Calculated properties

r²SCAN+U run on RbMn3AlO8 (Cm) finished: E_hull = 0.0 meV/atom, ρ = 4.89 g/cc
HSE06 hybrid DFT run on α-quartz SiO2 (No. 154), hafnium-on-silicon substitution complexed with an interstitial copper atom (remark: the host may rearrange around Hf_Si–Cu_i(-1); shallow levels aren't counted) finished: lowest stable charge state q_min = -1 e